Simulation summary

Crystal	Symmetry	Case	Method	Result
beta-V2O5	P21/m	electrons	HSE06 + SOC	highest power factor over relaxation time (300 K) 9.6 ×10¹⁰ W/(m K² s); highest power factor over relaxation time (600 K) 24 ×10¹⁰ W/(m K² s); highest power factor over relaxation time (900 K) 37 ×10¹⁰ W/(m K² s)
monoclinic Ca2S6Tl3U	#12	-	r2SCAN+rVV10 shifted to the HSE06 gap	calculated onset above band gap 0.59 eV; onset of direct absorption at 10 per μm 3.09 eV; direct absorption at 589 nm 0.00 per μm; efficiency of an ideal solar cell 0.5 μm thick by direct absorption 6.9 %